DFT results

formula & space group & theory & remark & result \\
\hline
Nb6Al7 & R-3m & r2SCAN & - & cell volume (hexagonal axes, Z = 3) 632.7 Å³ \\
Cu$_{4}$Lu$_{2}$O$_{4}$SSc$_{2}$Se$_{3}$ & I4mm & r2SCAN & - & cell volume (32 atoms) 482.1 Å³; volume per atom 15.07 Å³ \\
Hf4SnGe & P4/mcc & PBEsol & - & cell volume 242.1 Å³; number of formula units Z 2 \\
MoSnTi$_{2}$ & Cmcm & PET-OMat-S (machine-learned potential) & - & cell volume 277.5 Å³; number of atoms in the cell 16 \\
MoO$_{3}$ (molybdenum trioxide) & Pbcm & PBEsol & - & cell volume (16 atoms) 224.7 Å³; volume per atom 14.04 Å³ \\
BrF$_{5}$Fe$_{2}$ & Cmmm & r2SCAN+rVV10 & - & cell volume 572.2 Å³; number of atoms in the cell 32 \\
SrZn$_{2}$ & P6/mmm & BEEF-vdW & - & cell volume (3 atoms) 79.22 Å³ \\
AcO$_{3}$Ti & Pnma & r2SCAN+U & - & cell volume (20 atoms) 263.8 Å³ \\
NaCl-type mercury polonide & - & PBEsol & - & cell volume 233.6 Å³; number of formula units Z 4 \\
HfSe$_{12}$Sn$_{5}$ & C2 & HSE06 & doubtful: it relaxed to a cell whose proportions differ from the given one's by over 8% & cell volume (36 atoms) 1346 Å³; volume per atom 37.40 Å³ \\
Ba$_{2}$BrH$_{2}$I & P4mm & HSE06 & - & cell volume (Z = 1) 167.0 Å³ \\
GaNi$_{2}$Y$_{2}$ & Immm & PET-OMat-S (machine-learned potential) & - & cell volume 186.1 Å³; number of atoms in the cell 10 \\
Hf$_{2}$Sn & Cmmm & PBEsol & - & cell volume 251.5 Å³; number of atoms in the cell 12 \\
RhTa$_{2}$V & P4/mmm & rVV10 & - & cell volume (4 atoms) 65.06 Å³ \\
Ag$_{6}$Au$_{2}$Sb & Immm & PBEsol & - & cell volume (Z = 2) 317.3 Å³ \\
CuNi$_{2}$O$_{6}$Te & P$\bar{1}$ & r2SCAN & - & cell volume (20 atoms) 209.6 Å³ \\
Hf2VCN2 & P3m1 & r2SCAN & - & cell volume (6 atoms) 65.57 Å³ \\
CdIO$_{6}$Rh & P$\bar{3}$1c & r2SCAN & - & cell volume 223.2 Å³; number of atoms in the cell 18 \\
Li2PbGeSe2S2 & Fmm2 & r2SCAN & - & cell volume (Z = 4) 716.4 Å³; volume per atom 22.39 Å³ \\
LaRu & Pm$\bar{3}$m & rev-vdW-DF2 & - & cell volume 44.15 Å³; number of formula units Z 1; volume per atom 22.07 Å³ \\
Co$_{3}$O$_{12}$Si$_{4}$ & C2/m & r2SCAN & - & cell volume 437.0 Å³; number of atoms in the cell 38 \\
Er$_{2}$S$_{3}$ (erbium(III) sulfide) & Pnma & r2SCAN & - & cell volume 417.8 Å³; number of formula units Z 4 \\
CsCl-type GaIr & - & PBE & - & cell volume (2 atoms) 28.56 Å³ \\
Ag$_{4}$Ge$_{2}$Hg$_{2}$SSe$_{4}$Te$_{3}$ & P1 & PET-OMat-S+D3(BJ) (machine-learned potential) & - & cell volume 440.0 Å³; number of formula units Z 1 \\